Computed values

With r2SCAN, we obtain for Pr2O2S (space group P-3m1) a static dielectric constant of 13.6.
With r2SCAN, we obtain for a P-on-O substitution in antiperovskite Sr3SnO (1 out of 7) a lattice constant a of 5.230 Å, a mean distance from the doped site to its 6 nearest neighbours of 2.784 Å and a change in volume per atom of 4.908 %.
With r2SCAN, we obtain for Ni5ZnSe (space group P4/mmm) an electrons per atom (filled shells, Ni 3d) of 8.9, a band centre from the Fermi level (filled shells, Ni 3d) of -1.77 eV, an electrons per atom (filled shells, Zn 3d) of 10, a band centre from the Fermi level (filled shells, Zn 3d) of -7.06 eV, an electrons per atom (filled shells, Se 4p) of 4.6 and a band centre from the Fermi level (filled shells, Se 4p) of -6.15 eV.
Calculations on Na2SnGeCl6 (space group R3) with PBEsol0 yield a theoretical smallest direct gap of 5.367 eV.
With r2SCAN, we obtain for LaNi4Sn6 (space group Fmm2) an electrons per atom (filled shells, Sn 5s) of 1.5, a band centre from the Fermi level (filled shells, Sn 5s) of -7.76 eV, an electrons per atom (filled shells, Sn 5p) of 2.7 and a band centre from the Fermi level (filled shells, Sn 5p) of -3.56 eV.
Calculations on the Rb3Cr(OH)6(11-20) surface (space group R-3c) (terminated by 2 Rb over 2 O) with r2SCAN+U yield a moment within spheres of topmost atoms (Cr) of 2.48 μB.
Calculations on Sr2AlInBi4 (space group P4/mmm) (m/n superlattice, m = 1, n = 1) with PBEsol yield a volume of 29.3 Å³ per atom.
With HSE06, we obtain for YBiIrO6 (space group P-31c) a theoretical least direct gap of 1.05 eV.